Simulation summary

Task: estimate the DFT-r2SCAN result for CaSc3Ga4 in P4/mmm.
Answer: calculated band gap 0.00 eV

Task: estimate the r2SCAN+rVV10 result for La2ZnNiS6 in No. 7.
Answer: average volume per atom 21.2 Å³ per atom